Calculated properties

compound; space group; functional; calculated energy band gap [eV]
SnAg₂S₂Te; Imm2; DFT-PBEsol; 0.00